Simulation summary

Task: estimate the r²SCAN+rVV10 result for a-As₃₅Te₆₅ (remark: a learned potential made the glass).
Answer: harmonic heat capacity (100 K) 0.182 J/(g K), harmonic heat capacity (150 K) 0.205 J/(g K), harmonic heat capacity (200 K) 0.214 J/(g K), harmonic heat capacity (250 K) 0.219 J/(g K), harmonic heat capacity (300 K) 0.222 J/(g K) and harmonic heat capacity (400 K) 0.225 J/(g K)

Q: What does r²SCAN+rVV10 give for C15H20N2O2 (space group C2)?
A: The hole mass (at 10° from a) is 16 m_e and the hole mass (along b) is 22 m_e.

Q: What does r²SCAN shifted to the HSE06 gap give for orthorhombic CuO₉P₃ (space group P2₁2₁2₁, No. 19)?
A: The refractive index at long wavelengths is 1.90, the electronic permittivity is 3.59, the refractive index at 589 nm is 2.09, the birefringence at long wavelengths is 0.031, the birefringence at 589 nm is 0.065 and the onset of direct absorption at 1 per μm is 2.49 eV.

Q: What does r²SCAN give for MAX-phase CGeTi₂?
A: The mean Bader basin volume (Ti) is 9.3 Å³, the mean Bader basin volume (Ge) is 21.6 Å³ and the mean Bader basin volume (C) is 13.1 Å³.

Q: What does r²SCAN give for tetragonal Ir₅TaTi₄ (space group P4/mmm, No. 123)?
A: The theoretical band gap is 0.00 eV.

Task: estimate the HSE06 result for monoclinic UO₂Br₂·3H₂O (space group P2₁/c, No. 14).
Answer: theoretical least direct gap 3.36 eV, theoretical band gap with spin-orbit coupling 3.03 eV and theoretical least direct gap with spin-orbit coupling 3.03 eV

Task: estimate the r²SCAN shifted to the HSE06 gap result for rhombohedral Au₃Cs₂F₁₂Li (space group R3̄, No. 148).
Answer: refractive index at long wavelengths 1.62, electronic permittivity 2.63, refractive index at 589 nm 1.64, birefringence at long wavelengths 0.090, birefringence at 589 nm 0.098 and Abbe number 45

Task: estimate the a thermal average over PBEsol's bands (fitted to HSE06's) result for trigonal Mg₂O₃Zn (space group P3̄m1, No. 164).
Answer: electrons' conductivity mass on HSE06's bands 0.344 mₑ

Q: What does r²SCAN give for Sr8Rh3Ag2 (space group Cmmm)?
A: The field gradient Vzz (Ag) is -0.32 ×10²¹ V/m² and the field gradient's asymmetry (Ag) is 0.28.

Q: What does r²SCAN give for Ca2Os2O7 (space group C2)?
A: The elastic constant (C11) is 300 GPa, the elastic constant (C12) is 108 GPa, the elastic constant (C13) is 115 GPa, the elastic constant (C22) is 237 GPa, the elastic constant (C23) is 104 GPa and the elastic constant (C33) is 328 GPa.

Task: estimate the r²SCAN result for B₁₈Co₆₉Zr₁₃ amorphous alloy (remark: a learned potential made the glass).
Answer: density 8.030 g/cm³ and formation energy -0.084 eV/atom

Q: What does r²SCAN give for LiSbTeO6 (space group P-31c)?
A: The field gradient Vzz (Li) is 0.00 ×10²¹ V/m², the field gradient Vzz (Sb) is 6.80 ×10²¹ V/m², the field gradient's asymmetry (Sb) is 0.00, the quadrupole coupling size (Sb) is 89.2 MHz, the highest NQR line (Sb) is 26.8 MHz and the field gradient Vzz (Te) is 5.13 ×10²¹ V/m².